Simulation summary

| crystal | symmetry | theory | result |
|---|---|---|---|
| cubic caesium silver indium chloride | - | SCAN | volume of the unit cell (Z = 4) 1150 Å³; volume per atom 28.75 Å³ |
| orthorhombic trilithium vanadate (Li₃VO₄) | Pnma | LDA | unit-cell volume 331.0 Å³; number of formula units Z 4; volume per atom 10.34 Å³ |
| orthorhombic Ca-Zn-Pd compound CaZn₄Pd | Cmmm | PBE | unit cell volume (Z = 2) 214.0 Å³ |
| hexagonal Y-Cu compound YCu₂ | P6/mmm | r2SCAN | unit cell volume 54.57 Å³; number of atoms in the cell 3; volume per atom 18.19 Å³ |